{"formula": "TbYO2(O2)", "sg": "Cm", "xc": "r2SCAN shifted to the HSE06 gap", "refractive index at long wavelengths": 1.92, "electronic permittivity": 3.69, "refractive index at 589 nm": 1.95, "birefringence at long wavelengths": 0.137, "birefringence at 589 nm": 0.147, "Abbe number": 48}
{"formula": "GdSbI6", "sg": "C2", "xc": "r2SCAN+rVV10 shifted to the HSE06 gap", "refractive index at long wavelengths": 2.34, "electronic permittivity": 5.47, "refractive index at 589 nm": 2.51, "birefringence at long wavelengths": 0.054, "birefringence at 589 nm": 0.079, "Abbe number": 9.6}
{"formula": "Sr2CaPN", "sg": "P4/mmm", "xc": "r2SCAN shifted to the HSE06 gap", "refractive index at long wavelengths": 2.65, "electronic permittivity": 7.02, "refractive index at 589 nm": 3.05, "birefringence at long wavelengths": 0.145, "birefringence at 589 nm": 0.118, "onset of direct absorption at 1 per μm [eV]": 1.15}
{"formula": "NaRhP2O7", "sg": "P21", "xc": "r2SCAN shifted to the HSE06 gap", "refractive index at long wavelengths": 1.79, "electronic permittivity": 3.19, "refractive index at 589 nm": 1.82, "birefringence at long wavelengths": 0.079, "birefringence at 589 nm": 0.096, "Abbe number": 27}
{"formula": "CsPbBrCl2", "sg": "P4/mbm", "xc": "r2SCAN+rVV10 shifted to the HSE06 gap", "refractive index at long wavelengths": 1.97, "electronic permittivity": 3.88, "refractive index at 589 nm": 2.08, "birefringence at long wavelengths": 0.162, "birefringence at 589 nm": 0.256, "onset of direct absorption at 1 per μm [eV]": 2.66}
{"formula": "Cr3Am(BO3)4", "sg": "C2", "xc": "r2SCAN+U shifted to the HSE06 gap", "refractive index at long wavelengths": 1.88, "electronic permittivity": 3.52, "refractive index at 589 nm": 1.91, "birefringence at long wavelengths": 0.081, "birefringence at 589 nm": 0.088, "Abbe number": 38}
{"formula": "Sr2AlO3F", "sg": "P4/nmm", "xc": "r2SCAN shifted to the HSE06 gap", "refractive index at long wavelengths": 1.73, "electronic permittivity": 3.00, "refractive index at 589 nm": 1.75, "birefringence at long wavelengths": 0.018, "birefringence at 589 nm": 0.019, "Abbe number": 60}
{"formula": "CsAc(CO3)2", "sg": "C2/c", "xc": "r2SCAN shifted to the HSE06 gap", "refractive index at long wavelengths": 1.63, "electronic permittivity": 2.66, "refractive index at 589 nm": 1.65, "birefringence at long wavelengths": 0.096, "birefringence at 589 nm": 0.101, "Abbe number": 63}
{"formula": "SrB2Se4", "sg": "R-3", "xc": "r2SCAN+rVV10 shifted to the HSE06 gap", "refractive index at long wavelengths": 2.28, "electronic permittivity": 5.21, "refractive index at 589 nm": 2.43, "birefringence at long wavelengths": 0.452, "birefringence at 589 nm": 0.552, "Abbe number": 10}
{"formula": "TaFeRuAl", "sg": "F-43m", "xc": "r2SCAN shifted to the HSE06 gap", "refractive index at long wavelengths": 4.71, "electronic permittivity": 22.2, "refractive index at 589 nm": 5.51, "onset of direct absorption at 1 per μm [eV]": 1.36, "calculated onset above band gap [eV]": 0.18, "onset of direct absorption at 10 per μm [eV]": 1.66}
{"formula": "WMo3Te2Se6", "sg": "P3m1", "xc": "r2SCAN+rVV10 shifted to the HSE06 gap", "refractive index at long wavelengths": 3.71, "electronic permittivity": 13.7, "refractive index at 589 nm": 4.34, "birefringence at long wavelengths": 0.787, "birefringence at 589 nm": 1.062, "onset of direct absorption at 1 per μm [eV]": 1.48}
{"formula": "NiTi2O5", "sg": "Cmcm", "xc": "r2SCAN+U shifted to the HSE06 gap", "refractive index at long wavelengths": 2.22, "electronic permittivity": 4.92, "refractive index at 589 nm": 2.31, "birefringence at long wavelengths": 0.114, "birefringence at 589 nm": 0.124, "Abbe number": 18}
{"formula": "Cs2PbZn2Se4", "sg": "C2/m", "xc": "r2SCAN+rVV10 shifted to the HSE06 gap", "refractive index at long wavelengths": 2.46, "electronic permittivity": 6.06, "refractive index at 589 nm": 2.66, "birefringence at long wavelengths": 0.110, "birefringence at 589 nm": 0.147, "onset of direct absorption at 1 per μm [eV]": 2.71}
{"formula": "NiNb2O6", "sg": "P42/mnm", "xc": "r2SCAN+U shifted to the HSE06 gap", "refractive index at long wavelengths": 2.35, "electronic permittivity": 5.52, "refractive index at 589 nm": 2.45, "birefringence at long wavelengths": 0.090, "birefringence at 589 nm": 0.088, "Abbe number": 17}
{"formula": "tetragonal BaTiO3", "sg": "P4mm", "xc": "r2SCAN shifted to the HSE06 gap", "refractive index at long wavelengths": 2.23, "electronic permittivity": 4.98, "refractive index at 589 nm": 2.31, "birefringence at long wavelengths": 0.051, "birefringence at 589 nm": 0.074, "Abbe number": 20, "lab value": "refractive index = 2.4 (perovskite), electronic permittivity = 5.76 (square of refractive index), size of the birefringence = 0.064 (single crystal, at 600 nm)"}
{"formula": "Rb5AuO2Te", "sg": "P4/mmm", "xc": "r2SCAN+rVV10 shifted to the HSE06 gap", "refractive index at long wavelengths": 1.82, "electronic permittivity": 3.32, "refractive index at 589 nm": 1.89, "birefringence at long wavelengths": 0.111, "birefringence at 589 nm": 0.151, "onset of direct absorption at 1 per μm [eV]": 2.86}
{"formula": "SnPO4", "sg": "P21/c", "xc": "r2SCAN shifted to the HSE06 gap", "refractive index at long wavelengths": 1.78, "electronic permittivity": 3.17, "refractive index at 589 nm": 1.81, "birefringence at long wavelengths": 0.034, "birefringence at 589 nm": 0.039, "Abbe number": 37}
{"formula": "ordered Mg0.5Hg0.5Se", "sg": "Pmn21", "xc": "r2SCAN+rVV10 shifted to the HSE06 gap", "refractive index at long wavelengths": 2.55, "electronic permittivity": 6.51, "refractive index at 589 nm": 2.83, "birefringence at long wavelengths": 0.060, "birefringence at 589 nm": 0.086, "onset of direct absorption at 1 per μm [eV]": 1.45}
{"formula": "defect chalcopyrite ZnIn2Te4", "xc": "r2SCAN shifted to the HSE06 gap + SOC", "refractive index at long wavelengths": 2.95, "electronic permittivity": 8.70, "refractive index at 589 nm": 3.50, "birefringence at long wavelengths": 0.057, "birefringence at 589 nm": 0.089, "onset of direct absorption at 1 per μm [eV]": 1.46}
{"formula": "NpO2(IO3)2", "sg": "P21/c", "xc": "r2SCAN+rVV10 shifted to the HSE06 gap", "refractive index at long wavelengths": 1.98, "electronic permittivity": 3.92, "refractive index at 589 nm": 2.02, "birefringence at long wavelengths": 0.159, "birefringence at 589 nm": 0.180, "Abbe number": 32}
{"formula": "Fr2GaCl5", "sg": "I4mm", "xc": "r2SCAN+rVV10 shifted to the HSE06 gap", "refractive index at long wavelengths": 1.67, "electronic permittivity": 2.78, "refractive index at 589 nm": 1.69, "birefringence at long wavelengths": 0.028, "birefringence at 589 nm": 0.032, "Abbe number": 45}
{"formula": "Na3Cr2SbS6", "sg": "C2/m", "xc": "r2SCAN shifted to the HSE06 gap", "refractive index at long wavelengths": 2.76, "electronic permittivity": 7.63, "refractive index at 589 nm": 2.75, "birefringence at long wavelengths": 0.358, "birefringence at 589 nm": 0.316, "onset of direct absorption at 1 per μm [eV]": 1.44}
{"formula": "SnOF2", "sg": "P21", "xc": "r2SCAN shifted to the HSE06 gap", "refractive index at long wavelengths": 1.71, "electronic permittivity": 2.94, "refractive index at 589 nm": 1.75, "birefringence at long wavelengths": 0.058, "birefringence at 589 nm": 0.064, "Abbe number": 26}
{"formula": "C16H12F5NO2", "sg": "P21", "xc": "r2SCAN+rVV10 shifted to the HSE06 gap", "refractive index at long wavelengths": 1.72, "electronic permittivity": 2.95, "refractive index at 589 nm": 1.76, "birefringence at long wavelengths": 0.209, "birefringence at 589 nm": 0.242, "Abbe number": 21}
{"formula": "K2CoO2", "sg": "P21/c", "xc": "r2SCAN+U shifted to the HSE06 gap", "refractive index at long wavelengths": 1.74, "electronic permittivity": 3.01, "refractive index at 589 nm": 1.78, "birefringence at long wavelengths": 0.110, "birefringence at 589 nm": 0.125, "Abbe number": 21}
{"formula": "CsHf2(AsO4)3", "sg": "R-3c", "xc": "r2SCAN shifted to the HSE06 gap", "refractive index at long wavelengths": 1.71, "electronic permittivity": 2.92, "refractive index at 589 nm": 1.73, "birefringence at long wavelengths": 0.034, "birefringence at 589 nm": 0.036, "Abbe number": 52}
{"formula": "TlP2", "sg": "P21/c", "xc": "r2SCAN+rVV10 shifted to the HSE06 gap", "refractive index at long wavelengths": 3.68, "electronic permittivity": 13.5, "refractive index at 589 nm": 4.48, "birefringence at long wavelengths": 0.350, "birefringence at 589 nm": 0.556, "onset of direct absorption at 1 per μm [eV]": 0.86}
{"formula": "C10H12Cl4CoN2", "sg": "P-1", "xc": "r2SCAN+rVV10 shifted to the HSE06 gap", "refractive index at long wavelengths": 1.68, "electronic permittivity": 2.84, "refractive index at 589 nm": 1.71, "birefringence at long wavelengths": 0.174, "birefringence at 589 nm": 0.186, "Abbe number": 34}
{"formula": "KNaMoBr6", "sg": "P-31c", "xc": "r2SCAN+U+rVV10 shifted to the HSE06 gap", "refractive index at long wavelengths": 2.02, "electronic permittivity": 4.08, "refractive index at 589 nm": 2.07, "birefringence at long wavelengths": 0.025, "birefringence at 589 nm": 0.070, "onset of direct absorption at 1 per μm [eV]": 1.39}
{"formula": "Cs3B6H12Se4Br", "sg": "P63mc", "xc": "r2SCAN shifted to the HSE06 gap", "refractive index at long wavelengths": 1.82, "electronic permittivity": 3.30, "refractive index at 589 nm": 1.85, "birefringence at long wavelengths": 0.007, "birefringence at 589 nm": 0.007, "Abbe number": 33}
{"formula": "C6H6AgN3O5", "sg": "P-1", "xc": "r2SCAN+rVV10 shifted to the HSE06 gap", "refractive index at long wavelengths": 1.83, "electronic permittivity": 3.35, "refractive index at 589 nm": 1.88, "birefringence at long wavelengths": 0.419, "birefringence at 589 nm": 0.464, "Abbe number": 21}
{"formula": "Rb2GaWF6", "sg": "Fm-3m", "xc": "r2SCAN+U shifted to the HSE06 gap", "refractive index at long wavelengths": 1.68, "electronic permittivity": 2.82, "refractive index at 589 nm": 1.73, "Abbe number": 18, "onset of direct absorption at 1 per μm [eV]": 3.50, "calculated onset above band gap [eV]": 0.06}